Calculated properties

crystal, space group, method, cell volume V [Å³], number of atoms in the cell, volume per atom [Å³]
Ta2O5 (tantalum pentoxide), Pmm2, PET-OMat-S+D3(BJ) (machine-learned potential), 176.5, 14, 12.61